* cubic SnFe3 (Pm-3n): HSE06 (remark: another spin order may be lower) total magnetic moment 8.49 μB/formula unit
* tetragonal InAu2La2 (P4/mbm): r²SCAN+rVV10 total magnetic moment 0.00 μB/formula unit
* rhombohedral AgAcS2 (R-3m): r²SCAN+rVV10 total magnetic moment 0.00 μB/formula unit
* monoclinic CuPbAsO4 (P2/c): HSE06+D3 total magnetic moment 0.00 μB/formula unit
* monoclinic IrTeI (P21/m): r²SCAN+D4 total magnetic moment 0.00 μB/formula unit
* rhombohedral Cu3ErS3 (R-3): r2SCAN (remark: 4f moments left out) total magnetic moment 0.00 μB/formula unit
* cubic TlIrK2H6 (Fm-3m): r²SCAN+rVV10 total magnetic moment 0.00 μB/formula unit
* glaserite-type V2ScK3O8: r2SCAN total magnetic moment 0.00 μB/formula unit
* trigonal RhLaI (P-3m1): r2SCAN total magnetic moment 0.00 μB/formula unit
* trigonal vanadium ditelluride (VTe2) (P-3m1): PBE (remark: other calculations of this phase find no net moment) total magnetic moment 0.89 μB/formula unit
* tetragonal Mg2EuGe2 (P4/mmm): r2SCAN total magnetic moment 0.00 μB/formula unit
* trigonal NpCaNaCl6 (P-31c): r²SCAN+U total magnetic moment 4.00 μB/formula unit
* trigonal MnCr2As3 (P-3m1): SCAN (remark: another spin order may be lower) total magnetic moment 8.82 μB/formula unit
* tetragonal BiY2N (P4/nmm): r2SCAN total magnetic moment 0.00 μB/formula unit
* orthorhombic MoCoCl5 (C2221): r²SCAN+U+rVV10 total magnetic moment 0.00 μB/formula unit
* Ho2Co12Si7 (P-6): r2SCAN (remark: 4f moments left out) total magnetic moment 0.00 μB/formula unit